Calculated properties

| compound | space group | system | theory | remark | result |
|---|---|---|---|---|---|
| Fm-3m TiC(100) on P42/mnm CrO2(110) | - | - | r²SCAN+rVV10 | - | work of separation (WoS) 2.93 J m-2; minimum interfacial distance 1.40 angstrom; work function difference (TiC minus CrO2) -1.55 eV |
| HfPd5 | Cmmm, orthorhombic | in the MoPd5 lattice | DFT-r2SCAN | - | mean density of states in a window of roughly ±0.2 eV centred on EF 0.361 states/eV per atom |
| sillenite-type Bi12GeO20 | - | N replacing O (NO), on the 8c site with fractional coordinates (0.3, 0.3, 0.3) | r²SCAN with HSE06 band edges | further charges may be stable | emission linewidth at 300 K for electron capture by the 0 charge state 0.58 eV |
| Pd5ZnS | P4/mmm | - | DFT-r2SCAN | - | TCR at 300 K 0.36 % per K; electrical resistivity at 77 K 7.0 micro-ohm cm; resistivity of a 8 nm nanowire along the most favorable of the three axes at 300 K 55 micro-ohm cm; current-weighted electron mean free path at 300 K 8.6 nm; Drude relaxation time at 300 K 15 fs; electronic contribution to the thermal conductivity at 300 K (Wiedemann–Franz law) 19 W m⁻¹ K⁻¹ |
| YPt4Zn2Al | R-3m, rhombohedral | - | DFT-r2SCAN | - | E_f -0.9 eV atom⁻¹ |
| Sc7V9O24 | P1, triclinic | - | r²SCAN+U | - | net magnetization 0.5 Bohr magnetons per atom |
| Ti2PtS3Se3 | P3m1, trigonal | - | rVV10 | without LO-TO splitting | highest-frequency Γ mode without LO–TO splitting 326 cm⁻¹ |
| Cu2Al2Te3Se | C2 | Er on Cu's site, in the growth that favours it most | r²SCAN+rVV10 with HSE06 band edges | further charges may be stable | E_f(q = -4, EF = E_VBM) 12.72 eV |
| Li3Al2CrO6 | C2/m | - | DFT-HSE06 | - | computed direct band gap 5.80 eV |
| Fe6O7F5 | C2, monoclinic | - | r²SCAN+U | - | average second-order on-site IFC of Fe atoms 279 N/m; average second-order on-site IFC of O atoms 217 N/m; average second-order on-site IFC of F atoms 110 N/m |
| amorphous Al0.64Sr0.22Hf0.07Si0.07Ox | - | - | r²SCAN+rVV10 | a learned potential made the glass; this method failed its lab check; its conductivities tend to be low | vibrational thermal conductivity at 600 K in the Allen–Feldman model 1.05 W m⁻¹ K⁻¹ |
| Lu2Sn2O7 | Fd-3m, cubic | Sn-site vacancy (VSn) | r²SCAN with HSE06 band edges | - | transition level (-4/-3) above Ev 2.43 eV; transition level (-4/-3) below Ec 1.99 eV |
| RbMnUSe3 | Cmcm, orthorhombic | - | r²SCAN+rVV10 | - | saturation magnetisation μ_0M_s 0.13 T; spin polarisation P(EF) -100 % |
| CsHoCoSe3 | Cmcm, orthorhombic | - | r²SCAN+rVV10 | - | E_f -1.5 eV atom⁻¹ |
| Sc2FeRh5B2 | P4/mbm | - | DFT-r2SCAN | - | magnetic moment at the Sc site -0.05 μ_B; magnetic moment at the Fe site 3.47 μ_B |
| YPd3Cu8 | P3m1, trigonal | - | DFT-r2SCAN | - | Fermi-level density of states 0.38 per eV per atom |